| compound | symmetry | system | theory | result | measured |
|---|---|---|---|---|---|
| Ga$_2$SnS$_4$ (gallium tin sulfide) | P3m1 | - | HSE | calculated band gap 1.47 eV | - |
| K2NaAlF6 | Fm-3m | +1% biaxial strain in the (111) plane | r²SCAN | static dielectric constant 6.3 | - |
| HfTi3Si8 | C2 | Ga substituting for Si (next to 2 Si and 4 Ti), 1 in 24 | r²SCAN | substitution energy -0.09 eV | - |
| NaAuCO$_3$ | Cmmm | - | HSE06+D3 | volume 12.5 Å³ per atom | - |
| YSeCl (001) surface | Pmmn | - | r2SCAN+rVV10 | surface energy 0.11 J/m² | - |
| beta-barium hexafluorozirconate | - | - | HSE | calculated band gap 8.71 eV | - |
| TaTiMoP$_3$ (tantalum titanium molybdenum phosphide) | P3m1 | - | r²SCAN | resistivity times mean free path, ρλ (in the basal plane) 33.54 10⁻¹⁶ Ω m²; resistivity times mean free path, ρλ (along c) 25.36 10⁻¹⁶ Ω m²; Poisson's ratio (Hill average) 0.251; longitudinal speed of sound in a polycrystal 6.639 km/s; transverse speed of sound in a polycrystal 3.829 km/s; elastic Debye temperature 511.2 K | - |
| TiV$_2$MoO$_8$ (titanium vanadium molybdenum oxide) | P$\bar{1}$ | - | CHGNet 0.3.0 (machine-learned potential) | bulk modulus 168 GPa | - |
| CsAgSe (cesium silver selenide) | P6$_3$/mmc | - | HSE06+D3 | volume 30.5 Å³ per atom | - |
| magnesium bismuthide | C2/m | - | GGA-PBEsol | volume 27.5 Å³ per atom | - |
| NaSr3Bi4I2 | I4/mmm | - | rev-vdW-DF2 | volume 33.7 Å³ per atom | - |
| intermetallic RuCoGa$_2$ | P4/mmm | - | GGA-PBE | calculated band gap 0.00 eV | - |
| rock-salt calcium sulphide | - | (111)-plane biaxial strain: +1.6%, cell clamped out of plane | PET-OMat-S (machine-learned potential) | energy relative to the unstrained cell 4.682 meV/atom; mean in-plane stress, positive in tension 1.942 GPa | - |
| calcium azide | P$\bar{1}$ | - | r²SCAN | density 1.64 g/cm³; energy above competing phases 141 meV/atom | Ca(N3)2 (Fddd): density 2.2 g/cm³ |
| TmCuAs$_2$ (thulium copper arsenide) | P4/nmm | - | GGA-PBE | density 8.63 g/cm³; energy above competing phases -35 meV/atom; states at Fermi level 0.236 per eV per atom | - |
| Eu5Ge3 | I4/mcm | - | GGA-PBE | magnetic moment 4.38 μB per atom | - |